formula  space group  method  result
trigonal AlSnO3  P-31m  r²SCAN  mean Bader effective charge QB of Al 2.60 e; mean Bader effective charge QB of Sn 1.88 e; mean Bader effective charge QB of O -1.49 e
trigonal KScGeCl6  P-31c  r2SCAN+rVV10  mean Bader effective charge QB of K 0.87 e; mean Bader effective charge QB of Sc 2.01 e; mean Bader effective charge QB of Ge 1.21 e; mean Bader effective charge QB of Cl -0.68 e
orthorhombic La2Ir5Ge4  Fmmm  r²SCAN  mean Bader effective charge QB of La 1.69 e; mean Bader effective charge QB of Ir -0.92 e; mean Bader effective charge QB of Ge 0.31 e
tetragonal Sc3Co2Ag  P4/mmm  r²SCAN  mean Bader effective charge QB of Sc 1.44 e; mean Bader effective charge QB of Co -1.57 e; mean Bader effective charge QB of Ag -1.19 e
monoclinic ScMgZn11  C2/m  r²SCAN  mean Bader effective charge QB of Sc 1.51 e; mean Bader effective charge QB of Mg 1.55 e; mean Bader effective charge QB of Zn -0.28 e
monoclinic CsCr2TiO8  C2/m  r2SCAN+U  mean Bader effective charge QB of Cs 0.93 e; mean Bader effective charge QB of Cr 2.18 e; mean Bader effective charge QB of Ti 2.40 e; mean Bader effective charge QB of O -0.96 e
Pt2CuB2  I4/mmm  r²SCAN  mean Bader effective charge QB of Pt -0.75 e; mean Bader effective charge QB of Cu 0.22 e; mean Bader effective charge QB of B 0.64 e
SrNb(BO3)2  P-1  r²SCAN  mean Bader effective charge QB of Sr 1.70 e; mean Bader effective charge QB of Nb 2.59 e; mean Bader effective charge QB of B 2.42 e; mean Bader effective charge QB of O -1.52 e
monoclinic La6C2O2N  C2/m  r²SCAN  mean Bader effective charge QB of La 1.48 e; mean Bader effective charge QB of C -2.01 e; mean Bader effective charge QB of O -1.47 e; mean Bader effective charge QB of N -1.82 e
cubic Nb6RuPt  Pm-3  r²SCAN  mean Bader effective charge QB of Nb 0.66 e; mean Bader effective charge QB of Ru -1.79 e; mean Bader effective charge QB of Pt -2.15 e
TaVGe  P-62m  r²SCAN  mean Bader effective charge QB of Ta 0.79 e; mean Bader effective charge QB of V 0.71 e; mean Bader effective charge QB of Ge -1.50 e
cubic Ag3PSe4  P-43n  r²SCAN  mean Bader effective charge QB of Ag 0.37 e; mean Bader effective charge QB of P 0.50 e; mean Bader effective charge QB of Se -0.41 e
orthorhombic UCrC2  Pnma  r²SCAN  mean Bader effective charge QB of U 1.93 e; mean Bader effective charge QB of Cr 1.22 e; mean Bader effective charge QB of C -1.57 e
cubic MgTaFe4  F-43m  r²SCAN  mean Bader effective charge QB of Mg 1.58 e; mean Bader effective charge QB of Ta 0.67 e; mean Bader effective charge QB of Fe -0.56 e
monoclinic Pd8Sb2Se  C2/m  r²SCAN  mean Bader effective charge QB of Pd -0.14 e; mean Bader effective charge QB of Sb 0.64 e; mean Bader effective charge QB of Se -0.16 e
orthorhombic PdP2O6  Pmna  r²SCAN  mean Bader effective charge QB of Pd 1.07 e; mean Bader effective charge QB of P 3.87 e; mean Bader effective charge QB of O -1.47 e